{"formula": "ZnIn2SeS3", "sg": "P1", "case": "temp. 300 K", "xc": "r2SCAN+rVV10", "intragranular κ_lat along the a axis (grain size 100 nm) [W/mK]": 3.1, "lattice contribution to the thermal conductivity along b within one grain of size 100 nm [W/mK]": 3.0, "single-grain lattice thermal conductivity κ_l (c axis, 100 nm grain) [W/mK]": 3.5}
{"formula": "CsNaSeF6", "sg": "P312", "xc": "r²SCAN", "electron effective mass in the ab plane [m_e]": 2.1, "c-axis electron effective mass [m_e]": 2.2}
{"formula": "wurtzite AlN", "sg": "P63mc", "case": "Be on Al's site next to Sc on Al's site", "xc": "HSE", "pairing energy (> 0 is attractive) for Be(Al)^{0} + Sc(Al)^{0} + h⁺ → (Be(Al)-Sc(Al))^{+1} [eV]": 0.14, "pairing energy (> 0 is attractive) for Be(Al)^{0} + Sc(Al)^{0} → (Be(Al)-Sc(Al))^{0} [eV]": 0.09, "pairing energy (> 0 is attractive) for Be(Al)^{-1} + Sc(Al)^{0} → (Be(Al)-Sc(Al))^{-1} [eV]": 0.10}
{"formula": "Sn4Ge4SeSTe6", "sg": "P-1", "case": "+2.4% (001) biaxial strain, out-of-plane dimension fixed", "xc": "HSE", "computed E_g [eV]": 0.49}
{"formula": "CsBrF6", "sg": "R-3", "case": "holes", "xc": "HSE06 + SOC", "remark": "The holes are so heavy that they may hop rather than move in bands, which the calculation assumes", "Seebeck coefficient at room temperature and a carrier concentration of 1e+18 cm⁻³ [uV/K]": 798, "Seebeck coefficient at room temperature and a carrier concentration of 1e+19 cm⁻³ [uV/K]": 599, "Seebeck coefficient at room temperature and a carrier concentration of 1e+20 cm⁻³ [uV/K]": 401, "Seebeck coefficient at room temperature and a carrier concentration of 1e+21 cm⁻³ [uV/K]": 204}
{"formula": "Cu2SiS3", "sg": "Fdd2", "xc": "r2SCAN shifted to the HSE06 gap", "zero-frequency electronic refractive index": 2.68, "ε_∞": 7.16, "refractive index at 589 nm": 2.92, "birefringence Δn at long wavelengths": 0.008, "Δn at 589 nm": 0.037, "photon energy hν at the 1 per micron onset of direct absorption [eV]": 2.41}
{"formula": "hafnium vanadate (HfV2O7)", "sg": "Pa-3", "case": "n-type conduction", "xc": "r2SCAN + SOC", "Seebeck coefficient at 900 K and a carrier concentration of 1e+18 cm⁻³ [uV/K]": -729, "Seebeck coefficient at 900 K and a carrier concentration of 1e+19 cm⁻³ [uV/K]": -531, "Seebeck coefficient at 900 K and a carrier concentration of 1e+20 cm⁻³ [uV/K]": -334, "Seebeck coefficient at 900 K and a carrier concentration of 1e+21 cm⁻³ [uV/K]": -147}
{"formula": "NiTi(PO4)2", "sg": "P2_1/m", "xc": "r2SCAN+U and HSE06", "static dielectric constant κ": 9.0}